First-principles data

[r2SCAN+rVV10] orthorhombic LaO(NO3) [Pcca]: theoretical band gap of the monolayer = 3.79 eV, theoretical monolayer direct band gap = 3.81 eV